DFT results

formula & symmetry & method & volume [Å³/atom] \\
\hline
Cd₆GeTe₈ & Imm2 & r2SCAN+rVV10 & 34.1 \\